Calculated properties

Compound & Symmetry & Case & Functional & Remark & Result \\
\hline
AlVO4 & C2/m & O vacancy, site 4i at 0.14 0 0.01 & r²SCAN with HSE06 band edges & further charges may be stable & photoluminescence linewidth at 300 K for recombination of a valence-band hole with the defect in charge state +1 0.64 eV \\
francium iridium fluoride (Fr₃IrF₆) & No. 12 & - & r²SCAN with spin–orbit coupling & - & r2SCAN gap with SOC 2.42 eV \\
BaMg2Bi2 & P-3m1 & O on Bi's site & r²SCAN+rVV10 with HSE06 band edges & - & E(1+/0) - E_VBM 0.52 eV; E_CBM - E(1+/0) 0.60 eV; E(0/1-) - E_VBM 0.92 eV; E_CBM - E(0/1-) 0.20 eV \\
Ba3SbP & P21/c & - & r²SCAN+rVV10 & - & calculated energy band gap 0.93 eV \\
yttrium scandium antimonide (Y₃ScSb₄) & No. 13 & - & r²SCAN+rVV10 & - & 4d-projected electron count per Y site in the occupied bands 2.0; 3d-projected electron count per Sc site in the occupied bands 1.7; mean energy of the filled scandium 3d states measured from the Fermi level -2.04 eV; 5s-projected electron count per Sb site in the occupied bands 1.5; mean energy of the filled antimony 5s states measured from the Fermi level -9.17 eV; 5p-projected electron count per Sb site in the occupied bands 3.9 \\
wurtzite-stannite CZGS & - & - & r²SCAN & - & r2SCAN Boltzmann-transport lattice thermal conductivity κl along the best-conducting direction at 300 K 9.31 W/(m K) \\
2H-tungsten telluride & No. 194 & +1.5% uniaxial strain along [11-20] & HSE06+BSE & - & median photon energy hν for optical transitions 3.250 eV \\
SrBi3CuS6 & Pmc21 & - & r²SCAN & - & high-frequency edge of the phonon DOS 300 cm⁻¹; highest LO phonon frequency at Γ 300 cm⁻¹; centroid of the phonon DOS 153 cm⁻¹; Debye temperature ΘD based on the mean phonon frequency ⟨ω⟩ 294 K; widest phononic band gap 0 cm⁻¹; zero-point energy 28.5 meV atom⁻¹ \\